First-principles data

1. GdOH [#166], +3% (0001) biaxial strain, out-of-plane dimension fixed: MACE-MPA-0 (machine-learned potential) ΔE vs. the undeformed cell 18.84 meV atom⁻¹, direction-averaged in-plane stress σ_ip (positive for tension) 7.143 GPa
2. WSTe [R3m], +1% biaxial strain in the (0001) plane: r²SCAN+D3(BJ) ΔE vs. the undeformed cell 2.905 meV atom⁻¹, direction-averaged in-plane stress σ_ip (positive for tension) 2.121 GPa
3. BaSiO3 [R-3m], -1.5% uniaxial strain along [1-100]: r²SCAN+D4 ΔE vs. the undeformed cell 2.063 meV atom⁻¹, uniaxial stress σ (positive in tension) -3.789 GPa
4. LiSb₃O₄Cl₂ [#38], biaxially strained by +3% in the (100) plane: r²SCAN ΔE vs. the undeformed cell 11.84 meV atom⁻¹, direction-averaged in-plane stress σ_ip (positive for tension) 3.504 GPa
5. In₆As₅N [#157], biaxially strained by -0.5% in the (101̄0) plane: PBEsol ΔE vs. the undeformed cell 0.399 meV atom⁻¹, direction-averaged in-plane stress σ_ip (positive for tension) -0.532 GPa
6. Cu₂HgSiSe₄ [#121], biaxially strained by -3% in the (001) plane: PBEsol ΔE vs. the undeformed cell 9.211 meV atom⁻¹, direction-averaged in-plane stress σ_ip (positive for tension) -2.293 GPa
7. K₂SnSe₃ [#2], biaxially strained by -0.5% in the (001) plane: r²SCAN ΔE vs. the undeformed cell 0.137 meV atom⁻¹, direction-averaged in-plane stress σ_ip (positive for tension) -0.116 GPa
8. InGa₃N₄ [#115], +0.75% axial strain in the [100] direction: r²SCAN ΔE vs. the undeformed cell 0.519 meV atom⁻¹, uniaxial stress σ (positive in tension) 1.866 GPa